Al2BiSb [P-4m2] | r2SCAN+rVV10, harmonic | upper-to-lower edge frequency ratio of the lowest phonon band gap (r2SCAN, 1 if no gap) 1.96 | E_ZPE (r2SCAN) 34.5 meV per atom | vibrational contribution to the entropy at 298 K using the r²SCAN functional 140.4 J/(mol K)
V2TiC2 [R-3m], element: C | r2SCAN, harmonic | upper-to-lower edge frequency ratio of the lowest phonon band gap (r2SCAN, 1 if no gap) 1.34 | E_ZPE (r2SCAN) 79.5 meV per atom | vibrational contribution to the entropy at 298 K using the r²SCAN functional 70.0 J/(mol K) | average vibrational frequency of C (r2SCAN) 627 cm⁻¹ | r²SCAN average force constant of carbon 285 N/m | RMS displacement of C along one axis at 0 K (r2SCAN) 0.0491 angstrom
InMgF5 [C2/c] | r2SCAN, harmonic | upper-to-lower edge frequency ratio of the lowest phonon band gap (r2SCAN, 1 if no gap) 1 | E_ZPE (r2SCAN) 53.2 meV per atom | vibrational contribution to the entropy at 298 K using the r²SCAN functional 167.3 J/(mol K)
VZn2N3 [Cmc2_1] | r2SCAN, harmonic | upper-to-lower edge frequency ratio of the lowest phonon band gap (r2SCAN, 1 if no gap) 1.04 | E_ZPE (r2SCAN) 71.8 meV per atom | vibrational contribution to the entropy at 298 K using the r²SCAN functional 112.2 J/(mol K)